Simulation summary

* As$_{15}$PdZr$_{16}$ (No. 229): DFT (r2SCAN) mass per unit volume 6.87 g cm⁻³, formation energy with respect to competing phases 64 meV atom⁻¹, cohesive energy of the solid 5.55 eV per atom, electronic DOS g(E$_F$) 0.43 per eV per atom
* AsB$_2$Sb (No. 8): DFT (r2SCAN) cell volume per atom 16 Å^3/atom
* F$_6$FeInSr (No. 156): DFT (r2SCAN) (remark: without LO-TO splitting) highest phonon wavenumber at q = 0 (without LO–TO splitting) 501 cm-1
* KRbS$_4$W (No. 11): r²SCAN+rVV10 energy above the convex hull 1 meV atom⁻¹, cohesive energy of the solid 4.36 eV per atom, mass per unit volume 3.61 g cm⁻³, heat of formation with spin-orbit effects included -1.143 eV per atom